HSE06 hybrid DFT run on NbTa₂W₅ in Cmmm finished: cell volume (Z = 4) = 526.5 Å³
MACE-MPA-0 (machine-learned potential) run on Bi₂O₈SSb₄ in P1̄ finished: cell volume (Z = 1) = 315.2 Å³, volume per atom = 21.02 Å³